## RuCo₂GeSi₂ (P4mm, #99)
MS-PBEl results
cell volume: 70.45 Å³
number of atoms in the cell: 6

## C₁₂H₁₆N₂O₃ (P1̄, #2)
r2SCAN+rVV10 results
cell volume (66 atoms): 563.6 Å³
volume per atom: 8.540 Å³

## K₃YMn₂O₆ (Pnnm, #58)
PBE+U results
cell volume: 468.2 Å³
number of atoms in the cell: 24

## ScIn₃GaN₅ (Imm2, #44)
DFT-PBEsol results
cell volume (20 atoms): 286.9 Å³

## CsCl-type RuZr
DFT-PBEsol results
cell volume: 33.77 Å³
number of atoms in the cell: 2
volume per atom: 16.88 Å³

## Al₅NAs₄ (Imm2, #44)
DFT-r2SCAN results
cell volume: 395.0 Å³
number of atoms in the cell: 20

## Be₂Cd₂ZnTe₅ (R3m, #160)
PET-OMat-S+D3(BJ) (machine-learned potential) results
cell volume (hexagonal axes): 838.2 Å³
number of atoms in the cell: 30

## Heusler Ir₂MnGa
DFT-r2SCAN results
cell volume (Z = 4): 221.8 Å³
volume per atom: 13.86 Å³

## CsSb₂Se₆ (Fd3̄m, #227)
SevenNet-0 (machine-learned potential) results
cell volume: 2383 Å³
number of formula units Z: 8

## gamma-ZrH (P42/mmc)
DFT-r2SCAN results
cell volume (Z = 2): 52.44 Å³

## LiZr₂RhIn₂ (P4/mmm, #123)
DFT-PBEsol results
cell volume: 112.0 Å³
number of formula units Z: 1

## Li₂BaGeSTeSe₂ (Cm, #8)
DFT (LDA) results
cell volume (16 atoms): 398.4 Å³

## Mn₄N (Pm3̄m, #221)
DFT (LDA) results
cell volume (Z = 1): 48.28 Å³

## Ba2BiTaO6 (R-3)
DFT-PBE results
cell volume (hexagonal axes, Z = 3): 487.2 Å³

## Hf2PtNi (P21/m)
DFT-r2SCAN results
cell volume: 138.3 Å³
number of formula units Z: 2

## InAgO (Cmme, #67)
DFT-r2SCAN results
cell volume (Z = 4): 229.7 Å³